Simulation summary

Calculations on CsTl2CuBr5 in I422 with r²SCAN+U+rVV10 yield a band centre from the valence band top (filled shells, Cu 3d) of -3.29 eV, an electrons per atom (filled shells, Br 4p) of 5.5 and a band centre from the valence band top (filled shells, Br 4p) of -1.74 eV.